{"formula": "AuSb", "sg": "Fm-3m", "xc": "r2SCAN+rVV10, harmonic", "edge wavenumber ratio ν_high/ν_low for the first gap in the r2SCAN lattice vibration spectrum (1 in the absence of a gap)": 1, "r2SCAN ZPE [meV/atom]": 16.0, "lattice vibrational entropy (r2SCAN, T = 298 K) [J/(mol K)]": 98.8}
{"formula": "NbPd2Pt", "sg": "I4/mmm", "xc": "r2SCAN, harmonic", "edge wavenumber ratio ν_high/ν_low for the first gap in the r2SCAN lattice vibration spectrum (1 in the absence of a gap)": 1, "r2SCAN ZPE [meV/atom]": 26.3, "lattice vibrational entropy (r2SCAN, T = 298 K) [J/(mol K)]": 144.4}
{"formula": "L12 yttrium trialuminide (YAl3)", "xc": "r2SCAN, harmonic", "edge wavenumber ratio ν_high/ν_low for the first gap in the r2SCAN lattice vibration spectrum (1 in the absence of a gap)": 1.18, "r2SCAN ZPE [meV/atom]": 39.9, "lattice vibrational entropy (r2SCAN, T = 298 K) [J/(mol K)]": 106.0}
{"formula": "Co7PdSi16", "sg": "Fm-3m", "xc": "r2SCAN, harmonic", "edge wavenumber ratio ν_high/ν_low for the first gap in the r2SCAN lattice vibration spectrum (1 in the absence of a gap)": 1, "r2SCAN ZPE [meV/atom]": 53.7, "lattice vibrational entropy (r2SCAN, T = 298 K) [J/(mol K)]": 494}